First-principles data

r2SCAN+rVV10 predicts that a (100) slab of Ca2SiSe4 [Pnma, #62] (Ca termination above 2 Se) has an occupied surface-state energy referenced to the valence band top of 0.81 eV and a mean of the two principal surface stresses (tension positive) of -1.0 N/m. r2SCAN gives YMg4 [I4/m, #87] a 450 nm reflectance of 63 %, a 550 nm reflectance of 65 %, a 633 nm reflectance of 62 % and a 650 nm reflectance of 62 %. r2SCAN+D3(BJ)-ATM+SOC gives Mo3SnS6Se2 [P3m1, #156] (remark: doubtful: it includes the strain energy of another functional's geometry) a formation energy per atom of -0.7 eV/atom. r2SCAN gives Y3Pd2PtSn3 [P-62m, #189] an elastic tensor component C11 of 180 GPa, an elastic tensor component C12 of 67.8 GPa, an elastic tensor component C13 of 81.7 GPa, an elastic tensor component C33 of 150 GPa and an elastic tensor component C44 of 60.6 GPa. r2SCAN+rVV10 shifted to the HSE06 gap predicts that SrBiAlS4 [P21/m] has a real part of the refractive index for E ∥ b at 589 nm of 2.77, a refractive index at 589 nm for light polarized at 35° to a of 2.85 and a 589 nm refractive index for polarization 18° off the c-axis of 2.89. PBEsol gives BaNiO3 [P63mc, #186] (biaxially strained by +1% in the (0001) plane) an energy relative to the unstrained structure of 1.692 meV/atom and an average in-plane normal stress (+ tensile, − compressive) of 2.049 GPa. r2SCAN predicts that perovskite LiNiH3 has a free-carrier plasma frequency of 6.3 eV, a root mean square electron velocity on the Fermi surface of 0.85 ×10⁶ m/s, a logarithmic moment ωln of the Eliashberg function of 75 meV, a λ-weighted rms phonon frequency √⟨ω²⟩ of 110 meV, an Eliashberg function moment 2∫ω α²F(ω) dω of 3500 meV² and an energy below which phonons contribute 50% of the EPC constant λ of 88 meV. r2SCAN gives a (10-10) slab of HfMn2 [P63/mmc, #194] (Mn termination above 2 Hf) an E_surf of 2.0 J/m². r2SCAN+rVV10 gives Na3La3PaS8 [R-3m, #166] a magnetization of 0.029 T. r2SCAN+D3(BJ) predicts that C2Cl4N3As [Cmcm, #63] has a calculated density of 2.347 g/cm3, a ⟨dNN⟩ of 1.604 Å, an a of 7.141 Å, a lattice parameter b of 12.95 Å, a c lattice constant of 8.653 Å and a mean bond length between the As site and its 2 nearest neighbours of 1.778 Å. r2SCAN gives MnPd12Cu6 [R-3, #148] a d ln μ/d ln V of the magnetic moment μ of 0.23 and a bulk modulus −V(∂P/∂V) of 171 GPa. r2SCAN+rVV10 gives Cd(OH)Cl [R3m, #160] a calculated density of 4.62 g/cm3, an energy above the convex hull of competing phases of -33 meV/atom and an energy of cohesion of 3.28 eV/atom. optB86b-vdW predicts that Ga8AsP7Se32 [I222, #23] has a calculated density of 4.22 g/cm3 and an energy above the convex hull of competing phases of 30 meV/atom. r2SCAN+rVV10 gives HgCr2O7 [P32] a mean Hg Bader volume of 19.1 Å^3, a mean Cr Bader volume of 7.1 Å^3 and a mean O Bader volume of 14.8 Å^3. HISS gives Cs2NiRhS4 [P2/m] (3 + 3 superlattice) a D(E) averaged from about 0.4 eV below to about 0.4 eV above EF of 0.177 states/eV per atom, a spin polarisation near the Fermi level of 96.81 % and a maximum atom-resolved spin moment of 1.457 μ_B. LDA predicts that ZnY3N [Pm-3m, #221] has a D(E) averaged from about 0.2 eV below to about 0.2 eV above EF of 0.811 states/eV per atom. r2SCAN+rVV10 predicts that Y3BiSb2 [Immm, #71] has a principal EFG component Vzz at the Bi site of -2.16 ×10²¹ V/m², a η of the EFG at Bi of 0.14, a magnitude of CQ(Bi) of 22.0 MHz, a highest Bi NQR frequency of 3.67 MHz, a principal EFG component Vzz at the Sb site of 0.59 ×10²¹ V/m² and a η of the EFG at Sb of 0.36. perturbation theory (r2SCAN) predicts that CuCdAuSiTe4 [I-4, #82] (temperature: 300, bands: hse06, carriers: electrons, doping: 19) has a high-frequency dielectric constant ε∞ used in the AMSET calculation of 12.3. r2SCAN+rVV10 gives NaMgSb [P4/nmm, #129] a specific isochoric heat capacity cv at T = 298 K of 0.421 J/(g K). r2SCAN gives SrZnIn [Pnma] a formation energy per atom of -0.5 eV/atom. r2SCAN + SOC gives n-type carriers in Ag2ZnSiS4 [Pc, #7] a S (900 K, doping 1e+18 cm⁻³) of -451 μV K⁻¹, a S (900 K, doping 1e+19 cm⁻³) of -258 μV K⁻¹ and a S (900 K, doping 1e+20 cm⁻³) of -98 μV K⁻¹. SevenNet-l3i5 (machine-learned potential) gives Hf2Si [P-62m, #189] a formation energy per atom of -0.6 eV/atom. Measurements on Hf2Si (I4/mcm) find a formation enthalpy of -190 kJ/mol (298 K). r2SCAN+rVV10 gives P-4m2 CdZnTe2(100) [zincblende (110)] on F-43m CdTe(110) a work of separation of 0.78 J/m², a shortest cross-interface distance d_min of 2.65 Å and an interface dipole of 0.09 eV. r2SCAN+rVV10 gives C10S2Cl6 [Pc] an average electron effective mass of 4.90 mₑ.